Calculated properties

At the r2SCAN+rVV10 level, orthorhombic PuZnBa₂S₅ in Cmc2₁ shows a formation enthalpy of -1.94 eV per atom.

At the r2SCAN level, tetragonal Zn₂Co₃V in P4/mmm shows a formation enthalpy of -0.01 eV per atom.

At the r2SCAN level, orthorhombic VGaO₄ in Cmcm shows a formation enthalpy of -2.36 eV per atom.

At the r2SCAN level, Ca4Pd3Cu in Pmm2 shows a formation enthalpy of -0.55 eV per atom.